{"compound": "tetragonal AlAs2GaN4", "space_group": "I-4, No. 82", "method": "r2SCAN", "ρ [g/cm³]": 4.797, "mean nearest-neighbor separation [angstrom]": 1.971, "lattice parameter a [angstrom]": 4.772, "lattice constant c [angstrom]": 9.201, "mean distance d_avg of the 4 nearest atoms from the As site [angstrom]": 2.173}
{"compound": "monoclinic Ti2W7N10", "space_group": "Pm, No. 6", "method": "r2SCAN", "ρ [g/cm³]": 12.09, "cohesive energy [eV atom⁻¹]": 6.68, "DOS at E_F [per eV per atom]": 0.22}
{"compound": "orthorhombic Cu2(SeO4)F2", "space_group": "Ccce, No. 68", "method": "r2SCAN+rVV10", "ρ [g/cm³]": 4.59, "cohesive energy [eV atom⁻¹]": 3.71}
{"compound": "triclinic PbMn2O5", "space_group": "P-1, No. 2", "method": "r2SCAN+U+rVV10", "ρ [g/cm³]": 6.39, "energy above the convex hull of competing phases [meV per atom]": -12}
{"compound": "YHf5Zr10O29F", "space_group": "P1", "method": "r2SCAN", "ρ [g/cm³]": 6.99, "energy above the convex hull of competing phases [meV per atom]": 80, "cohesive energy [eV atom⁻¹]": 7.47}
{"compound": "melt-quenched amorphous W0.7C0.3", "method": "r2SCAN", "remark": "a learned potential made the glass", "mass density [g/cm³]": 16.6}
{"compound": "monoclinic CoTe3", "space_group": "P2/m, No. 10", "method": "r2SCAN+rVV10", "ρ [g/cm³]": 7.47, "energy above the convex hull of competing phases [meV per atom]": 55, "cohesive energy [eV atom⁻¹]": 3.21, "DOS at E_F [per eV per atom]": 0.46}
{"compound": "monoclinic Fe3O2F5", "space_group": "P21/c, No. 14", "method": "r2SCAN+U", "ρ [g/cm³]": 4.14, "energy above the convex hull of competing phases [meV per atom]": 87}
{"compound": "rhombohedral Ti4Mn4Al", "space_group": "R-3, No. 148", "method": "r2SCAN", "ρ [g/cm³]": 5.52, "cohesive energy [eV atom⁻¹]": 4.10, "DOS at E_F [per eV per atom]": 0.87}
{"compound": "orthorhombic Mo4C3", "space_group": "Pmn21, No. 31", "system": "without spin polarization", "method": "r2SCAN", "ρ [g/cm³]": 8.85, "cohesive energy [eV atom⁻¹]": 6.59, "DOS at E_F [per eV per atom]": 0.366}
{"compound": "tetragonal ZrAlSe", "space_group": "P4/nmm, No. 129", "method": "r2SCAN", "ρ [g/cm³]": 5.488, "mean nearest-neighbor separation [angstrom]": 2.720, "lattice parameter a [angstrom]": 3.704, "lattice constant c [angstrom]": 8.698, "mean distance d_avg of the 4 nearest atoms from the Al site [angstrom]": 2.619}
{"compound": "amorphous Ge40Te60", "method": "r2SCAN+rVV10", "remark": "a learned potential made the glass", "mass density [g/cm³]": 5.51}
{"compound": "tetragonal MnPt4Zn3", "space_group": "I4/mmm, No. 139", "method": "r2SCAN", "ρ [g/cm³]": 14.94, "energy above the convex hull of competing phases [meV per atom]": 3, "cohesive energy [eV atom⁻¹]": 4.46, "DOS at E_F [per eV per atom]": 0.21}
{"compound": "glassy Hf0.85La0.15O1.925", "method": "r2SCAN+rVV10", "remark": "a learned potential made the glass", "mass density [g/cm³]": 8.938, "E-modulus [GPa]": 141.622, "average coordination number of the cations": 6.495, "avg. bond length [angstrom]": 2.173, "ΔE_form [eV atom⁻¹]": -3.750}
{"compound": "orthorhombic Sr2P", "space_group": "Cmce, No. 64", "method": "r2SCAN+rVV10", "remark": "elastically unstable", "ρ [g/cm³]": 2.69}
{"compound": "Ba5GaI4", "space_group": "I4/m", "method": "r2SCAN+rVV10", "ρ [g/cm³]": 4.91, "energy above the convex hull of competing phases [meV per atom]": 2, "cohesive energy [eV atom⁻¹]": 3.41, "DOS at E_F [per eV per atom]": 0.34}